DFT results

When K2MoF5 (P4/mmm) is calculated with HSE (remark: not the ground state; doubtful: two programs disagree under PBEsol), the total magnetic moment per formula unit is 3.00 μB.